First-principles data

Sr3Rh2Zn2 [Pbcm] was studied in r²SCAN, where its convex hull distance ΔE_hull equals 34 meV per atom, its cohesive energy equals 3.10 eV per atom, its density of states at the Fermi level equals 0.44 per eV per atom, its unrenormalised electronic heat capacity coefficient equals 7.28 mJ/(mol K²) and its crystal density equals 5.75 g/cm^3.

Within r²SCAN, La2RhPd3Ge4 [P-4m2] is found to have a convex hull distance ΔE_hull of 21 meV per atom, a cohesive energy of 5.00 eV per atom, a density of states at the Fermi level of 0.55 per eV per atom, an unrenormalised electronic heat capacity coefficient of 12.9 mJ/(mol K²) and a crystal density of 8.54 g/cm^3.

Ca3Rh3Si2 [Pnma] was studied in r²SCAN, where its convex hull distance ΔE_hull equals 17 meV per atom, its cohesive energy equals 4.80 eV per atom, its density of states at the Fermi level equals 0.46 per eV per atom, its unrenormalised electronic heat capacity coefficient equals 8.56 mJ/(mol K²) and its crystal density equals 5.09 g/cm^3.

Pd6PtAu5 [Cmmm] was studied in r²SCAN, where its convex hull distance ΔE_hull equals 30 meV per atom, its cohesive energy equals 4.02 eV per atom, its density of states at the Fermi level equals 0.84 per eV per atom, its unrenormalised electronic heat capacity coefficient equals 23.9 mJ/(mol K²), its crystal density equals 15.75 g/cm^3 and its formation energy with SOC equals -0.081 eV per atom.

BaCu2InS4 [I-42m] was studied in r²SCAN, where its convex hull distance ΔE_hull equals 81 meV per atom, its cohesive energy equals 3.94 eV per atom, its density of states at the Fermi level equals 0.35 per eV per atom, its unrenormalised electronic heat capacity coefficient equals 6.56 mJ/(mol K²) and its crystal density equals 4.71 g/cm^3.

Y3Te4 [C2/m] was studied in r2SCAN+rVV10, where its convex hull distance ΔE_hull equals 0.0 meV per atom, its cohesive energy equals 4.97 eV per atom, its density of states at the Fermi level equals 0.31 per eV per atom, its unrenormalised electronic heat capacity coefficient equals 5.11 mJ/(mol K²), its crystal density equals 5.68 g/cm^3 and its formation energy with SOC equals -1.673 eV per atom.

Within r²SCAN, Hf4CuSnC2 [P-6m2] is found to have a convex hull distance ΔE_hull of 100 meV per atom, a cohesive energy of 6.64 eV per atom, a density of states at the Fermi level of 0.69 per eV per atom, an unrenormalised electronic heat capacity coefficient of 13.04 mJ/(mol K²), a crystal density of 11.68 g/cm^3 and a formation energy with SOC of -0.661 eV per atom.

Zr6Co5Cu [Immm] was studied in r²SCAN, where its convex hull distance ΔE_hull equals 18 meV per atom, its cohesive energy equals 5.41 eV per atom, its density of states at the Fermi level equals 0.55 per eV per atom, its unrenormalised electronic heat capacity coefficient equals 15.6 mJ/(mol K²) and its crystal density equals 7.51 g/cm^3.

Within r2SCAN+rVV10, C16H8Br6IS12 [P-1] is found to have a convex hull distance ΔE_hull of 241 meV per atom, a cohesive energy of 4.25 eV per atom, a density of states at the Fermi level of 0.11 per eV per atom, an unrenormalised electronic heat capacity coefficient of 11.6 mJ/(mol K²), a crystal density of 2.73 g/cm^3 and a formation energy with SOC of 0.151 eV per atom.

Within r²SCAN, Ca6Ag2Au [Immm] is found to have a convex hull distance ΔE_hull of 74 meV per atom, a cohesive energy of 2.71 eV per atom, a density of states at the Fermi level of 0.81 per eV per atom, an unrenormalised electronic heat capacity coefficient of 17.10 mJ/(mol K²), a crystal density of 3.98 g/cm^3 and a formation energy with SOC of -0.305 eV per atom.

Within r²SCAN, Y2PdGa10 [I4/mmm] is found to have a convex hull distance ΔE_hull of 35 meV per atom, a cohesive energy of 3.58 eV per atom, a density of states at the Fermi level of 0.22 per eV per atom, an unrenormalised electronic heat capacity coefficient of 6.6 mJ/(mol K²) and a crystal density of 6.68 g/cm^3.

Within r²SCAN, ordered Hf0.75Ti0.25P [P3m1] is found to have a convex hull distance ΔE_hull of 5 meV per atom, a cohesive energy of 6.07 eV per atom, a density of states at the Fermi level of 0.30 per eV per atom, an unrenormalised electronic heat capacity coefficient of 1.44 mJ/(mol K²), a crystal density of 8.45 g/cm^3 and a formation energy with SOC of -1.400 eV per atom.